LiNH2SO3 in Pca2_1, #29; r2SCAN meta-GGA; upper limit of the energy barrier to polarisation reversal: 284 meV atom⁻¹; upper bound to the double-well depth of the polar distortion: 4.7 meV atom⁻¹; excess energy of the non-polar reference phase over the polar crystal: 4.7 meV atom⁻¹
Ti2Sn3O10 in Cmm2, #35; r2SCAN meta-GGA; upper limit of the energy barrier to polarisation reversal: 413 meV atom⁻¹; excess energy of the non-polar reference phase over the polar crystal: 340 meV atom⁻¹
MnTiV2O6 in P1, #1; r2SCAN+U; upper limit of the energy barrier to polarisation reversal: 280 meV atom⁻¹
LaWBO6 in P2_1, #4; r2SCAN meta-GGA; upper limit of the energy barrier to polarisation reversal: 141 meV atom⁻¹; upper bound to the double-well depth of the polar distortion: 75.5 meV atom⁻¹; upper bound on the ideal switching field: 81.3 MV/cm; excess energy of the non-polar reference phase over the polar crystal: 141 meV atom⁻¹